CaTi2O2(PO4)2 (Fdd2) / r2SCAN meta-GGA / static dielectric constant: 22.4
α-Sr₃(PO₄)₂ / r2SCAN meta-GGA / static dielectric constant: 15.9